Calculated properties

Pt3Se2Br2 in Immm by r2SCAN+rVV10 → total magnetic moment per atom 0.0 μB per atom